Calculated properties

crystal	symmetry	system	method	remark	result
PtTiCu2	Cmmm	-	PET-OMat-S (machine-learned potential)	without LO-TO splitting	highest phonon wavenumber at q = 0 (without LO–TO splitting) 241 cm⁻¹
tetragonal SrLa₂Mn₂O₇	#139	-	r2SCAN+U	-	reflectivity at 450 nm 9 %; reflectivity at 550 nm 7 %; reflectivity at 633 nm 14 %; reflectivity at 650 nm 15 %
triclinic C₁₁H₁₆Cl₃N₅Pd	#2	O replacing Cl, 2i position, fractional coordinates 0.05, 0.89, 0.79	r2SCAN+rVV10 with HSE06 band edges	-	zero-phonon line for hole capture in charge state -1 2.26 eV; dFC (hole capture, initial charge state -1) 0.29 eV; mean energy of the phonons coupled to hole capture by a centre of charge -1 107 meV; peak photon energy emitted if hole capture by the -1 charge state is radiative 1.97 eV; free-to-bound emission linewidth at 300 K (hole capture in charge state -1) 0.42 eV
orthorhombic Zr₂O	#58	-	PBEsol	-	elastic Debye temperature θD 500.2 K
tetragonal CrMoO₄F	#129	-	r2SCAN + spin-orbit coupling	-	m_orb(Cr) for M ∥ [110] -0.034 μB
α-W(100) on a trigonal Te(101̄0) substrate	-	-	r2SCAN+rVV10	-	d_min (film–substrate) 2.63 angstrom; interfacial dipole -0.14 eV
orthorhombic Rb₂LiFeAs₂	#72	-	r2SCAN+rVV10	-	net spin moment 0.00 Bohr magnetons per atom
NaBa2O6I	Fm-3m	-	BEEF-vdW	doubtful	hole eff. mass (directional harmonic avg.) 1.940 mₑ